First-principles data

Task: estimate the DFT (r2SCAN) result for orthorhombic Ba$_7$Ge$_3$N$_2$ [Cmmm, #65].
Answer: barium 5p occupation number per atom 6.0, centroid of the occupied Ba 5p PDOS (E$_F$ = 0) -13.56 eV, germanium 4s occupation number per atom 1.7, centroid of the occupied Ge 4s PDOS (E$_F$ = 0) -7.24 eV, germanium 4p occupation number per atom 3.6 and centroid of the occupied Ge 4p PDOS (E$_F$ = 0) -1.01 eV

Q: What does DFT (r2SCAN) give for tetragonal Y$_2$Pt$_9$Zn [P4/mmm, #123]?
A: The yttrium 4d occupation number per atom is 2.2, the centroid of the occupied Y 4d PDOS (E$_F$ = 0) is -3.38 eV, the platinum 5d occupation number per atom is 9.0, the centroid of the occupied Pt 5d PDOS (E$_F$ = 0) is -3.13 eV, the zinc 3d occupation number per atom is 10 and the centroid of the occupied Zn 3d PDOS (E$_F$ = 0) is -7.06 eV.

Q: What does DFT (r2SCAN) give for orthorhombic Mn(N$_2$H$_4$)(SO$_4$) [Pccn, #56]?
A: The sulfur 3p occupation number per atom is 1.2, the centre of gravity of the occupied S 3p states with respect to the top of the valence band is -8.36 eV, the oxygen 2p occupation number per atom is 5.0 and the centre of gravity of the occupied O 2p states with respect to the top of the valence band is -5.13 eV.

Task: estimate the DFT (r2SCAN) result for rhombohedral Fe$_3$GaAl [R-3m, #166].
Answer: iron 3d occupation number per atom 6.8, centroid of the occupied Fe 3d PDOS (E$_F$ = 0) -2.43 eV, gallium 4s occupation number per atom 1.2, centroid of the occupied Ga 4s PDOS (E$_F$ = 0) -6.39 eV, gallium 4p occupation number per atom 2.3 and centroid of the occupied Ga 4p PDOS (E$_F$ = 0) -3.39 eV

Task: estimate the DFT (r2SCAN) result for TiFe4Sn [F-43m].
Answer: titanium 3d occupation number per atom 3.0, centroid of the occupied Ti 3d PDOS (E$_F$ = 0) -1.85 eV, iron 3d occupation number per atom 6.8, centroid of the occupied Fe 3d PDOS (E$_F$ = 0) -2.47 eV, tin 5s occupation number per atom 1.4 and centroid of the occupied Sn 5s PDOS (E$_F$ = 0) -8.65 eV

Task: estimate the DFT (r2SCAN) result for tetragonal Mn$_2$FeNiN [P4/mmm, #123].
Answer: nitrogen 2p occupation number per atom 4.4 and centroid of the occupied N 2p PDOS (E$_F$ = 0) -6.49 eV

Task: estimate the DFT (r2SCAN) result for orthorhombic Ni$_2$Cu$_3$Ga$_8$ [Cmmm, #65].
Answer: gallium 4p occupation number per atom 2.2 and centroid of the occupied Ga 4p PDOS (E$_F$ = 0) -4.11 eV

Task: estimate the DFT (r2SCAN) result for HfIrIn [P-62m].
Answer: indium 5p occupation number per atom 2.4 and centroid of the occupied In 5p PDOS (E$_F$ = 0) -3.35 eV

Task: estimate the DFT (r2SCAN) result for orthorhombic MgNi$_6$Zn$_5$ [Immm, #71].
Answer: nickel 3d occupation number per atom 9.1, centroid of the occupied Ni 3d PDOS (E$_F$ = 0) -1.75 eV, zinc 3d occupation number per atom 10 and centroid of the occupied Zn 3d PDOS (E$_F$ = 0) -7.39 eV

Q: What does DFT (r2SCAN) give for MgCoZn2 [I4/mmm]?
A: The cobalt 3d occupation number per atom is 8.1, the centroid of the occupied Co 3d PDOS (E$_F$ = 0) is -1.91 eV, the zinc 3d occupation number per atom is 10 and the centroid of the occupied Zn 3d PDOS (E$_F$ = 0) is -7.47 eV.

Task: estimate the DFT (r2SCAN) result for triclinic AgMg$_2$WO$_6$ [P1, #1].
Answer: silver 4d occupation number per atom 9.5, centre of gravity of the occupied Ag 4d states with respect to the top of the valence band -2.94 eV, tungsten 5d occupation number per atom 3.0, centre of gravity of the occupied W 5d states with respect to the top of the valence band -5.14 eV, oxygen 2p occupation number per atom 5.1 and centre of gravity of the occupied O 2p states with respect to the top of the valence band -3.18 eV

Task: estimate the DFT (r2SCAN) result for cubic HfNiRhIn [F-43m, #216].
Answer: indium 5s occupation number per atom 1.1, centroid of the occupied In 5s PDOS (E$_F$ = 0) -6.90 eV, indium 5p occupation number per atom 2.5 and centroid of the occupied In 5p PDOS (E$_F$ = 0) -3.46 eV

Task: estimate the r2SCAN+rVV10 result for HgIn4Te3 [Pmn21].
Answer: mercury 5d occupation number per atom 9.9, centroid of the occupied Hg 5d PDOS (E$_F$ = 0) -7.43 eV, indium 5s occupation number per atom 1.5, centroid of the occupied In 5s PDOS (E$_F$ = 0) -4.71 eV, indium 5p occupation number per atom 1.7 and tellurium 5s occupation number per atom 1.7

Q: What does DFT (r2SCAN) give for tetragonal W$_2$Mn$_2$Fe$_2$GaAl [P-4m2, #115]?
A: The tungsten 5d occupation number per atom is 5.1, the centroid of the occupied W 5d PDOS (E$_F$ = 0) is -2.83 eV, the manganese 3d occupation number per atom is 5.9, the centroid of the occupied Mn 3d PDOS (E$_F$ = 0) is -2.11 eV, the iron 3d occupation number per atom is 6.8 and the centroid of the occupied Fe 3d PDOS (E$_F$ = 0) is -2.59 eV.

Q: What does DFT (r2SCAN) give for monoclinic YAuSi$_2$ [P2$_1$/m, #11]?
A: The yttrium 4d occupation number per atom is 2.2, the centroid of the occupied Y 4d PDOS (E$_F$ = 0) is -2.93 eV, the gold 5d occupation number per atom is 9.5, the centroid of the occupied Au 5d PDOS (E$_F$ = 0) is -6.30 eV, the silicon 3p occupation number per atom is 3.0 and the centroid of the occupied Si 3p PDOS (E$_F$ = 0) is -4.31 eV.

Task: estimate the DFT (r2SCAN) result for Zr6RuIr5 [P2/m].
Answer: zirconium 4d occupation number per atom 3.0, centroid of the occupied Zr 4d PDOS (E$_F$ = 0) -3.21 eV, ruthenium 4d occupation number per atom 7.4, centroid of the occupied Ru 4d PDOS (E$_F$ = 0) -2.62 eV, iridium 5d occupation number per atom 8.0 and centroid of the occupied Ir 5d PDOS (E$_F$ = 0) -3.43 eV